According to r2SCAN0, Sr2Al6O11 [Pnnm] has a calculated least direct gap of 7.18 eV, a density of 3.85 g/cm³ and an energy above competing phases of -4 meV/atom.